Q: What does derived from AMSET without the carriers' screening of phonons (r2SCAN's bands fitted to HSE06's, with spin-orbit coupling), and from the phonons' Boltzmann equation (r2SCAN+rVV10) give for Ba3SnS (Pnma) (temperature: 300)?
A: The peak figure of merit with holes at 600 K for the lattice scaled from 300 K is 0.29.

Task: estimate the r2SCAN+rVV10 result for C8H18F6O6P2S2 (R-3m).
Answer: distance to the next valence band 0.00 eV

Task: estimate the r2SCAN+rVV10 result for RbHgAuS2 (P2/c).
Answer: energy above hull 20 meV/atom, cohesive energy 2.91 eV/atom, density 6.66 g/cm³ and formation energy with spin-orbit coupling -0.595 eV/atom

Task: estimate the r²SCAN result for CrZn2Al (P4/mmm).
Answer: interband ε2 (0.5 eV) 42, interband ε2 (0.75 eV) 42, interband ε2 (1 eV) 30, interband ε2 (1.25 eV) 27, interband ε2 (1.5 eV) 25 and interband ε2 (2 eV) 21

Task: estimate the r²SCAN result for Sc4GaC2Bi (P-6m2) (remark: metallic, and in good metals electrons carry most of the heat).
Answer: bulk over shear modulus 1.58, longitudinal sound speed 5.66 km/s, transverse sound speed 3.32 km/s, mean sound speed 3.68 km/s, Debye temperature 418 K and minimum lattice thermal conductivity 1.0 W/(m K)

Q: What does r²SCAN give for LaCoAl3 (Pnma)?
A: The largest spin moment within a sphere is 0.72 μB.

Q: What does r2SCAN with HSE06 band edges give for Co_{Ge} in K3Ge(OH)S3·H2O (P-1) (in equilibrium with the phases into which the crystal would decompose)?
A: The formation energy with Fermi level in mid gap is 1.65 eV.

Task: estimate the r2SCAN+U result for NaAgMn2Cl6 (R3).
Answer: nearest neighbours (Mn–Cl) 2.51 Å, nearest neighbours (Ag–Cl) 2.64 Å and nearest neighbours (Na–Cl) 2.71 Å

Q: What does r²SCAN give for SrLiZn (P4/nmm)?
A: The formation energy is -0.10 eV per atom.

Task: estimate the r2SCAN+rVV10 with HSE06 band edges result for Cmc21 BaZnF4(010) on Fd-3m Lu2Sn2O7(110).
Answer: valence offset (film less substrate) -1.77 eV and conduction offset (film less substrate) 0.95 eV

Q: What does r²SCAN give for a V_{Hf}-V_{O} pair in monoclinic HfO2 (P21/c) (remark: the host may rearrange around v_Hf–v_O(0))?
A: The metastable transition level above valence band (0/-1) is 0.94 eV.

Q: What does r2SCAN+rVV10 with HSE06 band edges give for the antifluorite Na2Te(110)/tetragonal CuInSe2(110) heterojunction, coincidence cell 2?
A: The valence offset (film less substrate) is -0.568 eV and the conduction offset (film less substrate) is 1.41 eV.

Task: estimate the r²SCAN result for BaAlRhO4 (R-3).
Answer: theoretical band gap 1.99 eV

Task: estimate the r2SCAN shifted to the HSE06 gap result for RbIn(SeO3)2 (Pnma).
Answer: refractive index at long wavelengths 1.77, electronic permittivity 3.12, refractive index at 589 nm 1.80, birefringence at long wavelengths 0.085, birefringence at 589 nm 0.091 and Abbe number 37

Task: estimate the HSE06 result for the tetragonal AlGaAs2(100) [zincblende (110)]/tetragonal CdSnP2(110) heterojunction (remark: not checked against measurements).
Answer: valence offset (film less substrate) 0.06 eV and conduction offset (film less substrate) 0.62 eV

Q: What does r²SCAN give for La8Mg2Al (C2/m)?
A: The theoretical band gap is 0.00 eV.